Simulation summary

P in place of Si at the interface of C49-TiSi2(021) on Si(110), 1.19×10¹⁴ per cm² by HSE06 (remark: the contact is strongly strained; the reference site may not be converged; an idealized interface; the same calculation in r2SCAN failed its lab check) -> interfacial segregation energy (Si bulk reference) -1.16 eV, E_seg (bulk C49-TiSi2 → interface) -0.57 eV, redistribution energy of the dopant from bulk Si into bulk C49-TiSi2 -0.59 eV